1. ZnTiO3 (P21/c): r2SCANh, of the electrons alone, at long wavelengths optical birefringence 0.118, index of refraction 2.283
2. TiTaO3N (P21/c): r2SCANh, of the electrons alone, at long wavelengths optical birefringence 0.124, index of refraction 2.648
3. ordered K0.5Li0.5LuO2 (R3m, no. 160): HSE06, of the electrons alone, at long wavelengths optical birefringence 0.161, index of refraction 1.799
4. TaVO5 (P4/n, no. 85): r2SCAN+U, of the electrons alone, at long wavelengths optical birefringence 0.214, index of refraction 2.245
5. Ga2Ti2O7 (P2_1/c, no. 14): r2SCANh, of the electrons alone, at long wavelengths optical birefringence 0.094, index of refraction 1.936
6. Nd2Zr3O9 (P-1, no. 2): r2SCAN, of the electrons alone, at long wavelengths optical birefringence 0.033, index of refraction 2.147
7. LiNi2H3P4O14 (Cc, no. 9): HSE06, on the structure from r2SCAN+U, of the electrons alone, at long wavelengths optical birefringence 0.023, index of refraction 1.603
8. Hf2TiO6 (P2_1/c, no. 14): r2SCAN, of the electrons alone, at long wavelengths optical birefringence 0.099, index of refraction 2.254
9. Ca5Ta4O15 (P-3c1): r2SCANh, of the electrons alone, at long wavelengths optical birefringence 0.075, index of refraction 2.015
10. NaVO3 (Cc, no. 9): r2SCAN, of the electrons alone, at long wavelengths optical birefringence 0.532, index of refraction 2.262; vs experimental value: NaVO3 (β, metamunirite, Pnma): refractive index = 1.78 (at 589 nm, least principal value)